DFT results

optB88-vdW gives cubic ordered ScSe₀.₂₅S₀.₇₅ [#221] (remark: doubtful: it includes the strain energy of another functional's geometry) an energy of mixing ΔE_mix (reference states: ScS and ScSe, both in space group Fm3̄m) of 25.46 meV atom⁻¹.